{"compound": "tetragonal Ba3InN", "space_group": "P4/mbm", "system": "(201)-oriented surface", "method": "r2SCAN meta-GGA", "surface energy [J/m²]": 0.28}